Q: What does r2SCAN+rVV10 give for amorphous Si26Al5.3Sr4.3O64.3 (remark: a learned potential made the glass)?
A: The average Born effective charge of Al is 2.66 e, the average Born effective charge of O is -1.68 e, the average Born effective charge of Si is 3.19 e and the average Born effective charge of Sr is 2.43 e.

Task: estimate the r2SCAN+rVV10 result for amorphous GeAsTeSe (atomic ratio Ge:As:Te:Se = 25:14:6:55) (remark: a learned potential made the glass).
Answer: average Born effective charge of As 1.25 e, average Born effective charge of Ge 2.39 e, average Born effective charge of Se -1.35 e and average Born effective charge of Te -0.45 e

Q: What does r2SCAN+rVV10 give for amorphous Al68Si32 oxide (remark: a learned potential made the glass)?
A: The average Born effective charge of Al is 2.77 e, the average Born effective charge of O is -1.74 e and the average Born effective charge of Si is 3.17 e.

Task: estimate the r2SCAN+rVV10 result for amorphous Nb72Ta28 oxide (remark: a learned potential made the glass; the cells have voids).
Answer: average Born effective charge of Nb 6.16 e, average Born effective charge of O -2.49 e and average Born effective charge of Ta 6.53 e

Task: estimate the r2SCAN+rVV10 result for amorphous GeTeSe (atomic ratio Ge:Te:Se = 17:9:74) (remark: a learned potential made the glass).
Answer: average Born effective charge of Ge 2.40 e, average Born effective charge of Se -0.65 e and average Born effective charge of Te 0.74 e

Q: What does r2SCAN+rVV10 give for amorphous Si87B13 oxynitride with 23% N (remark: a learned potential made the glass)?
A: The average Born effective charge of B is 2.06 e, the average Born effective charge of N is -1.95 e, the average Born effective charge of O is -1.67 e and the average Born effective charge of Si is 3.14 e.

Task: estimate the r2SCAN+rVV10 result for amorphous Ti16.3La6.9Al6.2Nb5.2O65.3 (remark: a learned potential made the glass).
Answer: average Born effective charge of Al 3.15 e, average Born effective charge of La 4.41 e, average Born effective charge of Nb 5.83 e, average Born effective charge of O -2.41 e and average Born effective charge of Ti 4.79 e

Q: What does r2SCAN+rVV10 give for amorphous B–Si–O–N (21.3 at.% B, 18.1 at.% Si, 45.4 at.% O and 15.1 at.% N) (remark: a learned potential made the glass)?
A: The average Born effective charge of B is 2.13 e, the average Born effective charge of N is -1.91 e, the average Born effective charge of O is -1.66 e and the average Born effective charge of Si is 3.24 e.